optB88-vdW predicts that NiHfAs2 (Pnma) (remark: doubtful: it includes the strain energy of another functional's geometry) has a formation energy of -0.57 eV/atom.
r²SCAN predicts that MgNiRuSn (F-43m) (remark: metallic, and in good metals electrons carry most of the heat) has a Pugh ratio (K/G) of 2.42, a longitudinal elastic wave velocity (vl) of 5.30 km/s, a vt of 2.73 km/s, a vm of 3.06 km/s, a characteristic Debye temperature Θ of 370 K and a κph,min of 0.99 W/(m K).
CAM-B3LYP gives CrGaSe3 (P21/m) (spins alternating (010) planes) a net spin moment of 0.00 μB per atom.
r²SCAN with HSE06 band edges gives Al on Zn's site in zinc-blende ZnS (F-43m) (remark: further charges may be stable) an E(+/0) - E_VBM of 3.33 eV and an E_CBM - E(+/0) of 0.04 eV. Experimentally, ZnS (zinc blende, F-43m) has a defect level below the conduction band of 0.18 eV (single crystal, for Al, donor, heavily doped, carrier density vs temperature).
r²SCAN gives a substitutionally disordered alloy of ZrxY1−xN (x = 0.733) (Fm-3m) a volume per atom of 12.6 Å3/atom.
r²SCAN+rVV10 gives Fm-3m NaF(100) on I4/mmm SnF4(001) a separation work of 0.14 J m-2, a minimum distance across the interface d_min of 2.51 Å and an interface dipole of -0.17 eV.
r²SCAN+U gives CrOF3 (P41) a depth of the other spin channel's band edge below the valence band maximum of 1.31 eV and a spin splitting between the conduction band edges of 0.84 eV.
r²SCAN+rVV10 predicts that the Te (02-21) surface (R-3) (Te-terminated, with Te beneath) has a specific surface energy of 0.29 J m-2.
HSE06 predicts that RbAu (Fm-3m) has a density of 5.149 g/cm³, a ⟨dNN⟩ of 3.571 Å, a unit-cell parameter a of 7.142 Å and an average distance from the Rb site to its 6 nearest neighbors of 3.571 Å. In experiments on RbAu (CsCl type, Pm-3m), the density is 6.78 g/cm³.
r²SCAN predicts that Y3Pd7Au2 (R-3m) has a plasma frequency ωp of 2.94 eV, an rms Fermi velocity ⟨v_F²⟩^(1/2) of 3.83 ×10⁵ m/s, a ρ0 × λ of 23.2 ×10⁻¹⁶ Ω m², a smallest principal plasma frequency of 2.72 eV, a maximum plasma frequency of 3.35 eV and a figure of merit ρλ along the optimal transport axis of 18.1 ×10⁻¹⁶ Ω m².
r²SCAN+U gives the BaCo2(PO4)2 (0001) surface (R-3) (terminated by half a plane of Ba, with O beneath, from the bulk band edges) a VBM depth below vacuum of 4.27 eV.
r²SCAN+U+rVV10 gives Tl4CoBr6 (Cc) a formation energy of -0.83 eV/atom.
r²SCAN+rVV10 gives Ba2NiGe (R3m) a stiffness coefficient c11 of 44.5 GPa, a stiffness coefficient c12 of 21.2 GPa, a stiffness coefficient c13 of 2.9 GPa, a stiffness coefficient c33 of 28.6 GPa, a stiffness coefficient c44 of 1.2 GPa and a stiffness coefficient c14 of 0.7 GPa.
r²SCAN predicts that Rb4OsO4 (C2/m) has an electron density-of-states effective mass of 9.1 m₀, an effective conduction band density of states (300 K) of 6.9e+20 cm^-3, a separation between the lowest conduction band and the next one of the same spin of 0.56 eV, a hole eff. mass of 33 m₀, a hole DOS mass mdh of 14 m₀ and a Nv at 300 K of 1.4e+21 cm^-3.
HSE06 gives a nickel-for-aluminum substitution (Ni_Al) in a-Al0.4286O0.4286N0.1429 (arithmetic mean over sites) (remark: this method missed its lab check in oxides; a learned potential made the glass) a vertical charge transition level above the VBM, charge 0 to -1 of 2.61 eV, an E_CBM − ε_vert(0→-1) of 1.94 eV, a vertical charge transition level above the VBM, charge -1 to 0 of 0.71 eV, an E_CBM − ε_vert(-1→0) of 3.99 eV, a vertical charge transition level above the VBM, charge -2 to -1 of 2.97 eV and an E_CBM − ε_vert(-2→-1) of 1.60 eV.
BEEF-vdW gives PtAl4Ga (P4/mmm) a near-Fermi-level density of states (DOS, window half-width ≈ 0.2 eV) of 0.264 states/eV per atom.
HSE06 gives the Ca2PtRhO6 (001) surface (C2/m) (CaO-terminated, with O beneath, from the bulk band edges) a VBM depth below vacuum of 4.43 eV.
HLE17 predicts that GaO (P41212) (remark: doubtful) has a directionally averaged hole effective mass (harmonic mean) of 7.958 m₀.
r²SCAN gives Ca3Rh4Ga4 (I-43m) a volume per atom of 19.9 Å3/atom.
vdW-DF-cx gives Ca3VN3 (Cmcm) a computed minimum direct energy gap of 0.993 eV.
HSE06 with spin–orbit coupling predicts that electron carriers in Be(H2PO2)2 (P41212) has a S (900 K, doping 1e+18 cm⁻³) of -795 μV K⁻¹, a S (900 K, doping 1e+19 cm⁻³) of -597 μV K⁻¹, a S (900 K, doping 1e+20 cm⁻³) of -399 μV K⁻¹ and a S (900 K, doping 1e+21 cm⁻³) of -207 μV K⁻¹.
r²SCAN+rVV10 predicts that P63/mmc Zr(0001) on Pm-3m Ca3BiN(110) (remark: this method failed a lab check: work of separation) has a separation work of 1.44 J m-2.
r²SCAN gives SrLaPd2 (P21/m) an EFG Vzz (Sr) of -1.97 ×10²¹ V/m², an EFG asymmetry parameter η at the Sr site of 0.71, an abs(CQ) for Sr of 14.5 MHz, a highest nuclear quadrupole resonance frequency of strontium of 2.32 MHz, an EFG Vzz (La) of 1.83 ×10²¹ V/m² and an EFG asymmetry parameter η at the La site of 0.81.
r²SCAN gives La3Pd2Pt7 (R-3m) an EFG Vzz (Pd) of -7.95 ×10²¹ V/m², an EFG asymmetry parameter η at the Pd site of 0.00, an abs(CQ) for Pd of 127 MHz and a highest nuclear quadrupole resonance frequency of palladium of 38.1 MHz.